DFT results

With DD-r2SCANH with spin-orbit coupling, we obtain for ordered Sn0.5Ge0.5Se in Pmc21 a lowest direct band-to-band transition energy minus band gap in DD-r2SCANH of 0.30 eV.
With PET-OMat-S (machine-learned potential), we obtain for Hf2MoTiN4 in I4/mmm a second-order elastic constant C44 of 72.63 GPa, a Voigt-Reuss-Hill Poisson ratio ν_VRH of 0.322, a longitudinal sound speed in the polycrystalline material of 6.269 km s⁻¹, an isotropic aggregate V_S of 3.214 km s⁻¹ and a θ_D from elastic constants of 484.2 K.
Calculations on HoPtBi in F-43m with DFT-PBE yield a ρ of 12.44 g/cm^3, an energy above the lowest-energy combination of other phases of -165 meV atom⁻¹ and an electronic density of states at the Fermi level N(E_F) of 0.04 per eV per atom.
Measurements on In0.2Ga0.8As (alloy, F-43m) find a band gap of 1.13 eV (film, 300 K, direct, epitaxial single crystal on (100) GaAs, n = 1e17 to 1e18 cm-3, electroreflectance). Calculations on ordered In0.2Ga0.8As in R3m with DFT-r2SCAN (remark: doubtful: the gap is so narrow that the bands may be crossed or inverted) yield a calculated band gap of 0.13 eV.
Calculations on MgCo2O4 in Pmmn with r2SCANh yield a calculated band gap of 2.88 eV.
Calculations on 2H-WSSe in P63mc with PBE+D3(BJ) yield a mean atomic volume of 18.5 Å3/atom.
With r2SCAN+U, we obtain for K8Ni2Mo3O16 in P1 a mean atomic volume of 19.5 Å3/atom.
With DFT-r2SCAN, we obtain for Sc6OsTe2 in P-62m a ρ of 5.94 g/cm^3, an energy above the lowest-energy combination of other phases of -12 meV atom⁻¹, an energy of cohesion of 4.88 eV per atom and an electronic density of states at the Fermi level N(E_F) of 0.85 per eV per atom.